Simulation summary

Calculations on Na₂ZnAlF₇ weberite with r2SCAN yield a formation enthalpy of -3.2 eV/atom.
With r2SCAN, we obtain for CuAu₃Al in C2/m a dNN(Au–Al) of 2.58 Å and a dNN(Cu–Au) of 2.66 Å.
With r2SCAN shifted to the HSE06 gap, we obtain for EuHf(BO₃)₂ in R3̄ a direct absorption edge (α = 1 μm⁻¹) of 3.39 eV, a calculated excess of the optical onset over the energy gap of 0.05 eV, a direct absorption edge (α = 10 μm⁻¹) of 3.66 eV, a direct-transition absorption coefficient α(589 nm) of 0.00 per μm and a limiting efficiency of a 0.5-micrometre-thick solar cell based on the direct absorption spectrum of 1.7 %.
Calculations on In₁₂GaSn₃ in P4/mmm with r2SCAN yield a real part of the dielectric function at 633 nm of -44 and a dielectric loss factor ε″ at 633 nm wavelength of 22.
Calculations on Cs₂LaCuCl₆ in Fm3̄m with r2SCAN+rVV10 shifted to the HSE06 gap yield a direct absorption edge (α = 10 μm⁻¹) of 4.57 eV, a direct-transition absorption coefficient α(589 nm) of 0.00 per μm and a limiting efficiency of a 0.5-micrometre-thick solar cell based on the direct absorption spectrum of 0.0 %.
Calculations on SrZn₂ in Imma with r2SCAN yield a room-temperature resistivity of 47 μΩ·cm.
Calculations on MnCr₂IrO₈ in Cmmm with r2SCAN+U yield an O 2p electron count per atom (filled states) of 4.9 and an EF-referenced center of mass of the occupied O 2p partial DOS of -4.07 eV.
With r2SCAN, we obtain for Sc₁₂Ni₅Sb in Immm (remark: the magnetic order is undecided) a highest magnetic moment on any atom of 0.28 Bohr magnetons, a volume magnetization μ0M of 0.05 T and an abs((N_↑ − N_↓)/(N_↑ + N_↓)) at EF of 11 %.
Calculations on InAl₄Sb₅ in Imm2 with r2SCAN+rVV10 and r2SCAN yield a stiffness coefficient c44 of 38.5 GPa, a stiffness coefficient c55 of 38.4 GPa and a stiffness coefficient c66 of 20.6 GPa.
With PBEsol, we obtain for the (100) surface of In4SbSe3 in I4/mmm (14.7 Å film) a surface energy γ of 0.3 J m⁻².
Calculations on Fe₂CoPt₄Cu in P4mm with r2SCAN yield a B0 of 220 GPa.
With HSE06, we obtain for Zr substituting for La (Zr(La)) in LaV₂O₆(IO₃) in Pbcm a (+1/0) donor level above the valence band of 2.86 eV and a (+1/0) donor level below the conduction band of 1.10 eV.
Calculations on Cd2Ni3Si in R-3m (on the lattice of Mg2Ni3Si) with PET-OMat-S (machine-learned potential) (remark: without LO-TO splitting) yield a top zone-centre optical mode of 414 cm-1.
With r2SCAN, we obtain for Ba₃Ga₂HfO₈ in P3̄m1 an electron effective mass in the ab plane of 0.42 m0 and an electron effective mass along c of 0.48 m0.
Calculations on HfFe2Si2 in Pbcm with r2SCAN yield a Bader partial charge averaged over Hf sites of 1.62 e, a Bader partial charge averaged over Fe sites of -0.34 e and a Bader partial charge averaged over Si sites of -0.47 e.
With r2SCAN, we obtain for Mg3Al5 in P63/mmc a density of 2.20 g/cc.
With r2SCAN+rVV10, we obtain for Ni₄Co₂PdSe₁₂ in C2/m a Vzz(Co) of 3.50 ×10²¹ V/m², an asymmetry parameter of the electric field gradient at Co of 0.68, a magnitude of CQ(Co) of 35.5 MHz and a highest zero-field quadrupole resonance frequency of the Co nuclei of 7.23 MHz.
With r2SCAN, we obtain for Ca₂Rh₄ZnGe₃ in P4̄m2 a σ_abs/V for a small spherical nanoparticle in water at λ = 400–700 nm of 22 μm²/μm³ and a σ_abs/V for a small spherical nanoparticle in water at λ = 700–1350 nm of 5.2 μm²/μm³.
With r2SCAN, we obtain for tetragonal yttrium oxychloride a phonon free energy Fph(50 K) of 48 meV atom⁻¹, a phonon free energy Fph(100 K) of 46 meV atom⁻¹, a phonon free energy Fph(200 K) of 33 meV atom⁻¹, a phonon free energy Fph(298 K) of 10 meV atom⁻¹, a phonon free energy Fph(600 K) of -98 meV atom⁻¹ and a phonon free energy Fph(1000 K) of -299 meV atom⁻¹.
Calculations on Ba₇Pd(BO₃)₆ in R3̄ with r2SCAN yield a Ba phonon band center of 100 cm-1, a Pd phonon band center of 245 cm-1, a B phonon band center of 871 cm-1 and an O phonon band center of 451 cm-1.
Calculations on Si₂Se₃S in Cm with HSE06 yield an electronic part of the relative permittivity (εel) of 4.44, a refractive index n of 2.11, a birefringence of 0.425, an optical reflectivity at photon energies below Eg of 0.127 and an electronic dipole polarizability of 20.8 Å³ per formula unit.
Calculations on Hf₂Al in I4/mmm with PET-OMat-S (machine-learned potential) yield a Voigt–Reuss–Hill shear modulus of 42.80 GPa, a Young's modulus E in the Hill approximation of 113.4 GPa, an elastic tensor component C11 of 126.8 GPa, an elastic tensor component C12 of 93.47 GPa, an elastic tensor component C13 of 102.2 GPa and an elastic tensor component C33 of 120.2 GPa.
Calculations on Rb2MgMnBr6 in R-3m with r2SCAN+U+rVV10 yield a conduction-band effective mass of 0.52 m0.
Calculations on BiNiNpO₆ in P3̄1c with r2SCAN+U yield a Np 6d electron count per atom (filled states) of 1.7, a centroid of the occupied Np 6d PDOS (E_VBM = 0) of -4.43 eV, a Np 5f electron count per atom (filled states) of 3.5, a centroid of the occupied Np 5f PDOS (E_VBM = 0) of -2.73 eV, an O 2p electron count per atom (filled states) of 4.7 and a centroid of the occupied O 2p PDOS (E_VBM = 0) of -3.10 eV.